Co8AgNiPt2 (P2/m, monoclinic), uniaxial strain ∥ [010]: +2%
functional: r²SCAN
atomic volume: 12.3 A^3/atom

BiLa2O5 (C2, monoclinic)
functional: r²SCAN
conduction-band Fröhlich electron–phonon coupling constant: 2.72
electron polaron binding energy: 156 meV
polaronic electron mass: 2.0 m_e
hole–LO-phonon Fröhlich coupling α_h: 5.83
average ħω_LO: 55 meV

FeGe2 (I4/mcm)
functional: LAK
formation energy per atom: 0.28 eV atom⁻¹

LaCd2ZnP3 (Cmcm)
functional: PBEsol
formation energy per atom: -0.57 eV atom⁻¹

silver(I) fluoride (P63/mmc, hexagonal), (10-10) face, outermost layer Ag, subsurface 2 F
functional: r²SCAN
tensile surface stress τ averaged over in-plane directions: -0.3 N/m

In8Ba8O19 (Cm, monoclinic), (110) face, outermost layer Ba, subsurface O and InO and, on the other side, outermost layer Ba, subsurface O and In2O3
functional: r²SCAN
surface energy averaged over both terminations: 0.99 J m⁻²
bulk CBM minus lowest unoccupied surface-state energy: 0.34 eV
average of the principal surface stresses (mean of both faces, tension positive): 0.0 N/m

lithium hafnate (Cmmm, orthorhombic)
functional: r²SCAN
lowest optical-branch frequency at the BZ center (negative for an imaginary mode): 216.7 cm-1

gamma-tungsten(VI) oxide, under +3% shear between [010] and [001]
functional: r²SCAN+SOC
effective mass of electrons: 0.45 m_e
measured: unstrained WO3 (P21/c): electron mass = 0.9 m_e (298 K, approximate value)